Calculated properties

[PBEsol] Sc3Al2N5 in No. 71: unit cell volume = 203.4 Å³, number of formula units Z = 2, volume per atom = 10.17 Å³
[r2SCAN] ScInO3 in No. 194: volume of the unit cell = 129.2 Å³, number of formula units Z = 2